DFT results

* monoclinic MnNa2O6Os (space group P21/c, monoclinic): r2SCAN meta-GGA volume of the conventional unit cell (20 atoms) 204.4 Å³, volume per atom 10.22 Å³
* tetragonal BaHf2O6Sr (space group P4/mmm, tetragonal): r2SCAN meta-GGA volume of the conventional unit cell (10 atoms) 142.7 Å³
* Na3Ga3W2O12 (space group Ia-3d): r2SCAN meta-GGA volume of the conventional unit cell (Z = 8) 1910 Å³, volume per atom 11.94 Å³
* LaAgAl3 (space group I4mm): DFT (PBE) volume of the conventional unit cell (10 atoms) 213.0 Å³, volume per atom 21.30 Å³
* Sc2Hf5S13 (space group R3): r2SCAN+rVV10 volume of the conventional unit cell (hexagonal axes) 2682 Å³, number of atoms in the cell 120
* monoclinic CSi3 (space group Cm, monoclinic): HISS volume of the conventional unit cell (Z = 4) 229.1 Å³, volume per atom 14.32 Å³
* orthorhombic O6Si2W (space group C222, orthorhombic): PET-OMat-S (machine-learned potential) volume of the conventional unit cell (18 atoms) 291.7 Å³, volume per atom 16.21 Å³
* trigonal O2SeTm2 (space group P-3m1, trigonal): HSEsol volume of the conventional unit cell 81.28 Å³, number of formula units Z 1, volume per atom 16.26 Å³
* Sc3Co2Pd (space group P4/mmm): HSE06 hybrid DFT volume of the conventional unit cell (Z = 1) 101.3 Å³, volume per atom 16.88 Å³
* B2 HfRh: SevenNet-l3i5 (machine-learned potential) volume of the conventional unit cell (2 atoms) 35.13 Å³
* LaPdAl (space group P-6m2): rSCAN volume of the conventional unit cell 70.87 Å³, number of atoms in the cell 3
* orthorhombic HfSi (space group Cmcm, orthorhombic): r2SCAN meta-GGA volume of the conventional unit cell (Z = 4) 135.0 Å³, volume per atom 16.87 Å³